## cubic ordered V3In0.5Ga0.5 (Pm-3)
r2SCAN meta-GGA results
g(EF): 0.66 per eV per atom

## tetragonal intermetallic Ca2YZn2 (P4/mbm)
r2SCAN meta-GGA results
Zn-site Vzz: -3.78 ×10²¹ V/m²
η of the EFG at Zn: 0.29
absolute value of eQV_zz/h at the zinc nucleus: 11.1 MHz
max. NQR freq. (Zn): 3.29 MHz

## monoclinic ordered Mg0.25Cd0.75S0.25Se0.75 (Cm)
PET-MAD-S 1.6 (machine-learned potential) results
V/N: 27.2 Å³/atom

## double perovskite Sr2ScSbO6 (P21/c)
r2SCAN meta-GGA results
B0: 159 GPa

## tetragonal intermetallic Zr5Al3 (I4/mcm), -1.5% uniaxial strain along [001]
r2SCAN meta-GGA results
length of lattice vector a: 11.10 Å
c-axis length: 5.309 Å
mass density: 5.455 g cm⁻³
mean NN distance: 2.834 Å
shortest Al–neighbor distance in the first coordination shell: 2.654 Å
longest Al bond length in the first coordination shell: 3.106 Å
observed: unstrained Zr5Al3 (W5Si3 type, I4/mcm): a = 11.049, c = 5.396 Å; unstrained Zr5Al3 (phase not stated): density 5.392 g/cm³ (X-ray density)

## tetragonal intermetallic Pd4NiPt4 (I4/mmm)
PET-OMat-S (machine-learned potential) results
formation energy per atom: -0.04 eV/atom

## chalcopyrite AgGaS2 (I-42d)
r2SCAN meta-GGA results
max. phonon frequency: 389 cm⁻¹
zone-center wavenumber νLO of the highest longitudinal mode: 389 cm⁻¹
mean vibrational frequency: 194 cm⁻¹
Debye temperature from the mean lattice vibrational frequency: 373 K
widest phononic band gap: 45 cm⁻¹
zero-point energy correction: 36.1 meV atom⁻¹
observed: Debye temperature 255 K (single crystal)

## tetragonal intermetallic PtAuAgZn (P4mm)
rSCAN results
formation energy per atom: -0.27 eV/atom

## rhombohedral tantalum arsenide (TaAs) (R3m)
DFT (PBEsol) results
density of states N(E) averaged over approximately EF ± 0.2 eV: 0.475 states/eV per atom
average Fermi velocity: 2.968 10⁵ m/s
orientationally averaged unscreened plasma frequency: 3.134 eV
bare in-plane plasma frequency ωp,ab: 3.510 eV
intraband plasma frequency ωp (E ∥ c): 2.196 eV
directionally averaged resistivity–mean free path product: 20.01 10⁻¹⁶ Ω m²

## trigonal intermetallic Y2PdGa6 (P-3m1)
r2SCAN meta-GGA results
Ga-site Vzz: 4.26 ×10²¹ V/m²
η of the EFG at Ga: 0.88
absolute value of eQV_zz/h at the gallium nucleus: 17.6 MHz
max. NQR freq. (Ga): 9.88 MHz

## SrZn2As2 (P-3m1), interstitial As
r²SCAN with HSE06 band edges results
remark: further charges may be stable
zero-phonon line for hole capture in charge state 0: 0.61 eV
relaxation energy for hole capture in charge state 0: 0.48 eV
avg. phonon energy (h⁺ capture at q = 0): 15 meV
lower bound on the electron–phonon coupling strength (Huang–Rhys S) for hole capture at defect charge 0: 31.8
classical barrier height Eb for nonradiative h⁺ capture at q = 0: 0.01 eV

## Rh4BiSb12 (Im-3)
r2SCAN meta-GGA results
perceptual lightness L*: 79
CIELAB a* (+ red, − green): -1
CIELAB b*: -3
metric chroma C*ab: 3

## cubic Laves phase CaNi2
r2SCAN meta-GGA results
V/N: 15.0 Å³/atom

## CuGaTeS (Cc), Te vacancy, in the growth that favours it most
r²SCAN with HSE06 band edges results
remark: further charges may be stable
ΔHf (EF = E_VBM + Eg/2): 1.81 eV

## hexagonal HgO (P3121)
r²SCAN+D4 results
net magnetization: 0.00 μB per atom

## orthorhombic ZnCrO(AsO4) (Pnma)
r²SCAN+U results
Js: 0.37 T

## monoclinic intermetallic Ba2Ca3Pt4 (P21/c)
r2SCAN meta-GGA results
DOS at the Fermi level (SOC included): 0.37 per eV per atom

## CsPa2F11 (Ibam)
r2SCAN meta-GGA results
V/N: 23.5 Å³/atom

## triclinic gold plutonium iodide (AuPuI6) (P-1)
r²SCAN+rVV10 results
effective mass of holes at an angle of 22° to [110]: 3.0 m0
effective mass of holes at an angle of 15° to [1−1−1]: 6.7 m0
effective mass of holes at an angle of 19° to [101]: 9.8 m0

## hexagonal strontium arsenide (SrAs) (P-6m2)
r²SCAN+rVV10 results
ab-plane hole mass: 0.84 m0
c-axis hole effective mass: 0.48 m0

## SrScCuSSe2 (Cmcm)
DFT (PBEsol) results
min. optical phonon freq. at Γ (imag. as negative): 71.87 cm⁻¹

## beta-Zn2P2O7 (C2/m), S_O, site 8j at 0.22 0.15 0.22
r²SCAN with HSE06 band edges results
zero-phonon line energy E_ZPL for capture of an electron by the defect with charge +2: 4.43 eV
reorganisation energy λ for electron capture by a centre of charge +2: 3.02 eV
avg. phonon energy (e⁻ capture at q = +2): 67 meV
lower limit of the Huang-Rhys parameter for electron capture at q = +2: 45.3
classical CC-diagram barrier to nonradiative electron trapping by a defect of charge +2: 0.16 eV
vertical emission energy for radiative electron capture by the +2 state: 1.41 eV

## monoclinic yttrium gallium silicide (Y2GaSi) (P21/m)
r2SCAN meta-GGA results
Ga-site Vzz: -4.96 ×10²¹ V/m²
η of the EFG at Ga: 0.86
absolute value of eQV_zz/h at the gallium nucleus: 20.5 MHz
max. NQR freq. (Ga): 11.5 MHz
Si-site Vzz: -1.70 ×10²¹ V/m²
η of the EFG at Si: 0.44

## monoclinic intermetallic CaCrAl11 (C2/m)
r2SCAN meta-GGA results
remark: metallic, and in good metals electrons carry most of the heat
bulk-to-shear modulus ratio: 1.61
longitudinal wave speed cL: 7.05 km s⁻¹
transverse speed of sound: 4.11 km s⁻¹
average speed of sound: 4.56 km s⁻¹
Debye temperature (ΘD): 527 K
minimum lattice thermal conductivity: 1.3 W m⁻¹ K⁻¹

## C6H4Cl3CsN2O3 (P21/m)
r²SCAN+rVV10 results
Cs-site Vzz: -3.50 ×10²¹ V/m²
η of the EFG at Cs: 0.46
absolute value of eQV_zz/h at the cesium nucleus: 0.291 MHz
max. NQR freq. (Cs): 0.061 MHz

## tetragonal CSe2 (P42/mnm), at 1.5 GPa
optB88-vdW results
remark: without LO-TO splitting
highest Γ-point phonon frequency: 1239 cm⁻¹

## orthorhombic intermetallic ScHfCu2Al4 (Amm2)
r2SCAN meta-GGA results
perceptual lightness L*: 78
CIELAB a* (+ red, − green): 0.00
CIELAB b*: 1
metric chroma C*ab: 1

## Co2PdTe6 (P-31m)
r²SCAN+rVV10 results
absorption cross section per unit volume of a small sphere in water from 400 to 700 nm: 16 μm²/μm³
absorption cross section per unit volume of a small sphere in water from 700 to 1350 nm: 5.2 μm²/μm³

## cubic intermetallic ScPt2Zn(211) surface (Fm-3m)
r2SCAN meta-GGA results
work function: 4.02 eV

## cubic gold germanide (Au7Ge) (Fm-3m)
r2SCAN meta-GGA results
Ge-site Vzz: 0.00 ×10²¹ V/m²

## F-43m AlSb(110) on Pm-3m Ca3BiN(110)
r²SCAN+rVV10 results
shortest distance across the interface: 3.00 Å

## cubic GaSb(110)/hexagonal Ba4Ta2O9(10-10) heterointerface
r²SCAN+rVV10 with HSE06 band edges results
ΔEv (GaSb relative to Ba4Ta2O9): 2.53 eV
ΔEc (GaSb relative to Ba4Ta2O9): -2.46 eV